Simulation summary

r²SCAN+U gives Ba2O10P2Pu (C2/m) a cell volume per atom of 15.6 Å3/atom.
r²SCAN predicts that the Sc-Zr-Co compound Sc4ZrCo5 (P4/mmm) has a Sc 3d PDOS per atom integrated over occupied states of 2.0, a centre of gravity of the occupied Sc 3d states with respect to the Fermi energy of -1.67 eV, a Zr 4d PDOS per atom integrated over occupied states of 3.2, a centre of gravity of the occupied Zr 4d states with respect to the Fermi energy of -2.43 eV, a Co 3d PDOS per atom integrated over occupied states of 7.9 and a centre of gravity of the occupied Co 3d states with respect to the Fermi energy of -1.74 eV.
GW (G₀W₀@r²SCAN) gives β-CK2O3 a computed VBM–CBM gap of 7.46 eV.
r²SCAN+rVV10 gives GeIn4PoSb2 (I-42m) a density of states at the Fermi energy including spin-orbit interaction of 0.00 per eV per atom.
r²SCAN+rVV10 with HSE06 band edges predicts that C on Sb's site in Ga4Sb3As (P-43m) (in the growth that favours it most) has an E_f(q = 0, E_F = E_VBM) of 2.11 eV and an E_f(q = -1, E_F = E_VBM) of 2.13 eV.
r²SCAN gives Sc3Se4 (I4/mmm) a cell volume per atom of 22.5 Å3/atom.
r²SCAN+rVV10 gives Li2CeAcSe4 (lithium cerium actinium selenide) (P2/m) a magnetization of 0.055 T.
r²SCAN+U predicts that MgMn3O7 (magnesium manganese oxide) (R-3) has a cell volume per atom of 10.8 Å3/atom.